First-principles data

| Crystal | Symmetry | Method | Remark | Result |
|---|---|---|---|---|
| LaGe (lanthanum monogermanide) | Cmcm, No. 63 | r²SCAN+rVV10 | - | magnetic moment 0.00 μB/formula unit |
| Tl2Te5 | C2/m, No. 12 | r²SCAN+rVV10 | - | magnetic moment per formula unit 0.00 μB |
| NbKO2 | P6_3/mmc, No. 194 | DFT (r2SCAN) | - | total spin moment 0.00 μB/formula unit |
| InTl5Te4 | P-1, No. 2 | r²SCAN+rVV10 | - | total spin moment 0.00 μB/formula unit |
| Ca2AlCrF10 | P-1 | PBEsol+U | another spin order may be lower | total magnetic moment per formula unit 3.00 μB |
| In7Te | Fm-3m, No. 225 | DFT (r2SCAN) | - | net moment per formula unit 0.00 μB |
| InAcSr | P6_3/mmc, No. 194 | DFT (r2SCAN) | - | magnetic moment per formula unit 0.00 μB |
| UCu2F6 | P321, No. 150 | hybrid DFT (HSE06) | another spin order may be lower | net moment 2.00 μB/formula unit |